Calculated properties

With r²SCAN, we obtain for HfZrCSb [P-3m1, trigonal] a wavelength of the dip in reflectivity of 480 nm and a reflectance at the dip minimum of 43 %.
Calculations on Sc6NiRu5 [Immm, orthorhombic] with r²SCAN yield a wavelength of the dip in reflectivity of 450 nm and a reflectance at the dip minimum of 38 %.
With r²SCAN, we obtain for Cu5Zn4Al [P4/mmm, tetragonal] a wavelength of the dip in reflectivity of 590 nm and a reflectance at the dip minimum of 45 %.
Calculations on Ba2GaGeAs [Pmmn, orthorhombic] with r2SCAN+rVV10 yield a wavelength of the dip in reflectivity of 690 nm and a reflectance at the dip minimum of 34 %.
With r²SCAN, we obtain for FeCo3 [Immm] a wavelength of the dip in reflectivity of 620 nm and a reflectance at the dip minimum of 50 %.
With r²SCAN, we obtain for HfRhIrZn [F-43m, cubic] a wavelength of the dip in reflectivity of 410 nm and a reflectance at the dip minimum of 34 %.
Calculations on Pt5SnP [P4/mmm] with r²SCAN yield a wavelength of the dip in reflectivity of 630 nm and a reflectance at the dip minimum of 50 %.
Calculations on Ir2HfSi [Cmcm, orthorhombic] with r²SCAN yield a wavelength of the dip in reflectivity of 680 nm and a reflectance at the dip minimum of 43 %.
With r²SCAN, we obtain for SrSn [Cmcm, orthorhombic] a wavelength of the dip in reflectivity of 510 nm and a reflectance at the dip minimum of 42 %.
Calculations on CaPt3Ga2 [P6/mmm, hexagonal] with r²SCAN yield a wavelength of the dip in reflectivity of 560 nm and a reflectance at the dip minimum of 62 %.
Calculations on Zr2Nb3W [R-3m, rhombohedral] with r²SCAN yield a wavelength of the dip in reflectivity of 700 nm and a reflectance at the dip minimum of 59 %.
Calculations on Cu5Zn6 [Immm, orthorhombic] with r²SCAN yield a wavelength of the dip in reflectivity of 440 nm and a reflectance at the dip minimum of 45 %.
Calculations on Y4InAlO [Cmcm, orthorhombic] with r²SCAN yield a wavelength of the dip in reflectivity of 520 nm and a reflectance at the dip minimum of 42 %.
Calculations on SrCa2YS4 [P2/m] with r²SCAN yield a wavelength of the dip in reflectivity of 680 nm and a reflectance at the dip minimum of 2 %.
Calculations on Ni3B [Cmcm, orthorhombic] with r²SCAN yield a wavelength of the dip in reflectivity of 420 nm and a reflectance at the dip minimum of 41 %.
Calculations on TiPt4Zn2Ga [P4/mmm] with r²SCAN yield a wavelength of the dip in reflectivity of 570 nm and a reflectance at the dip minimum of 50 %.
Calculations on Ca2Au4SnGe3 [P-4m2, tetragonal] with r²SCAN yield a wavelength of the dip in reflectivity of 570 nm and a reflectance at the dip minimum of 41 %.
Calculations on Ni2ZrSb [P63/mmc] with r²SCAN yield a wavelength of the dip in reflectivity of 510 nm and a reflectance at the dip minimum of 44 %.
Calculations on PdCu3Zn4 [I4/mmm, tetragonal] with r²SCAN yield a wavelength of the dip in reflectivity of 460 nm and a reflectance at the dip minimum of 39 %.
With r²SCAN, we obtain for CaGaAl [P-6m2] a wavelength of the dip in reflectivity of 420 nm and a reflectance at the dip minimum of 38 %.
Calculations on Cu5Au6Zn [P2/m] with r²SCAN yield a wavelength of the dip in reflectivity of 400 nm and a reflectance at the dip minimum of 44 %.
Calculations on Sc4SbTe2Se [P2/m, monoclinic] with r²SCAN yield a wavelength of the dip in reflectivity of 490 nm and a reflectance at the dip minimum of 28 %.
With r²SCAN, we obtain for YAu2Zn2 [I4/mmm, tetragonal] a wavelength of the dip in reflectivity of 500 nm and a reflectance at the dip minimum of 47 %.
With r²SCAN, we obtain for MoPd2Cu [P4/mmm, tetragonal] a wavelength of the dip in reflectivity of 700 nm and a reflectance at the dip minimum of 59 %.
With r²SCAN, we obtain for Cu6InGe [Pmm2, orthorhombic] a wavelength of the dip in reflectivity of 580 nm and a reflectance at the dip minimum of 45 %.
Calculations on Zr2C [P-3m1, trigonal] with r²SCAN yield a wavelength of the dip in reflectivity of 480 nm and a reflectance at the dip minimum of 33 %.
With r2SCAN+rVV10, we obtain for BaAg6Bi2 [P4/mmm] a wavelength of the dip in reflectivity of 670 nm and a reflectance at the dip minimum of 45 %.
With r²SCAN, we obtain for YCoBC [P4/nmm, tetragonal] a wavelength of the dip in reflectivity of 560 nm and a reflectance at the dip minimum of 44 %.
Calculations on MgIr2Ga [Fm-3m, cubic] with r²SCAN yield a wavelength of the dip in reflectivity of 710 nm and a reflectance at the dip minimum of 37 %.
With r2SCAN+rVV10, we obtain for Ba2AgGaN [P21/m, monoclinic] a wavelength of the dip in reflectivity of 530 nm and a reflectance at the dip minimum of 27 %.
With r²SCAN, we obtain for filled skutterudite LaPt4Ge12 a wavelength of the dip in reflectivity of 690 nm and a reflectance at the dip minimum of 43 %.
Calculations on ordered Ag2Te0.5S0.5 [C2/c, monoclinic] with r²SCAN yield a wavelength of the dip in reflectivity of 410 nm and a reflectance at the dip minimum of 30 %.